[r2SCAN] manganese disulfide in No. 205 (remark: other calculations of this phase find no net moment): magnetic moment = 1.00 μB/formula unit
[r2SCAN] Ga4As in P-3m1: magnetic moment = 0.00 μB/formula unit
[r2SCAN] CsCuAlF6 in C2 (remark: another spin order may be lower): magnetic moment = 1.00 μB/formula unit
[r2SCAN+U+rVV10] Tl2MoBr6 in I4/m: magnetic moment = 0.00 μB/formula unit
[PBE] Ce3Te in No. 221: magnetic moment = 2.69 μB/formula unit
[r2SCAN+rVV10] BaPdF4 in No. 131: magnetic moment = 0.00 μB/formula unit
[r2SCAN] Ba3WN4 in No. 61: magnetic moment = 0.00 μB/formula unit
[r2SCAN+rVV10] Sn2O4Se in No. 3: magnetic moment = 0.00 μB/formula unit
[r2SCAN] Ba4Ni2O7 in No. 12: magnetic moment = 0.98 μB/formula unit
[r2SCAN] Mo3ZnSi5 in P6122: magnetic moment = 0.00 μB/formula unit
[r2SCAN] FeCoP2 in No. 26: magnetic moment = 0.00 μB/formula unit
[N12] CaMn2P2 in No. 164 (remark: other calculations of this phase find no net moment): magnetic moment = 2.74 μB/formula unit
[PBE] Na2GeTeO6 in No. 146: magnetic moment = 0.00 μB/formula unit
[r2SCAN+rVV10] Sb3Te2S2 in C2/m: magnetic moment = 0.00 μB/formula unit
[HSE06] BeV2O6 in No. 5: magnetic moment = 0.00 μB/formula unit
[PBEsol] Sc3HfTiN5 in No. 160: magnetic moment = 0.00 μB/formula unit
[r2SCAN] CrTiO5 in No. 85: magnetic moment = 0.00 μB/formula unit
[r2SCAN+U] Li8Mn3Ge4O15 in Cm: magnetic moment = 0.00 μB/formula unit
[r2SCAN] Sr5GdMg6O12 in No. 11: magnetic moment = 0.00 μB/formula unit
[HSE06] Gd4Si3O12 in No. 146 (remark: the magnetic order is undecided): magnetic moment = 7.00 μB/formula unit
[r2SCAN] LiAl2NbN4 in No. 10: magnetic moment = 0.00 μB/formula unit
[PBEsol] PtRh2Co3 in No. 1 (remark: another spin order may be lower): magnetic moment = 6.86 μB/formula unit
[HISS] Pu2Pt2In in No. 127 (remark: not the ground state): magnetic moment = 10.17 μB/formula unit
[r2SCAN] Co2SiO4 in Fddd: magnetic moment = 0.00 μB/formula unit